{"formula": "CaMgSn", "sg": "P4/nmm", "xc": "DFT (r2SCAN)", "G-modulus [GPa]": 32.1, "modulus of elasticity in tension [GPa]": 77.1, "Poisson coefficient": 0.20, "D_calc [g cm⁻³]": 3.69, "incompressibility K [GPa]": 43.1, "AU": 0.15}
{"formula": "gadolinium oxynitrate (GdO(NO₃))", "sg": "Aem2", "xc": "r²SCAN+rVV10", "Gd-site Vzz [×10²¹ V/m²]": 10.1, "EFG asymmetry parameter η at the Gd site": 0.16, "size of the Gd NMR quadrupolar coupling CQ [MHz]": 309, "highest Gd NQR frequency [MHz]": 155, "N-site Vzz [×10²¹ V/m²]": 1.21, "EFG asymmetry parameter η at the N site": 0.58}